DFT results

Crystal, Space group, Method, Directionally averaged Drude plasma energy [eV]
NbZrP, Pnma, "r2SCAN, from the Fermi surface", 3.23
NaCl-type indium(III) phosphide, -, "r2SCAN, from the Fermi surface", 6.28
Nb3HfC4, P-3m1, "r2SCAN, from the Fermi surface", 3.54
Nb16Ba3O23, Cmmm, "r2SCAN, from the Fermi surface", 2.08
Y4GeTe3, R-3m, "r2SCAN, from the Fermi surface", 3.28
NbTiCa2O6, P21/c, "r2SCAN, from the Fermi surface", 3.19
Ta4GeSi7, P3212, "r2SCAN, from the Fermi surface", 3.25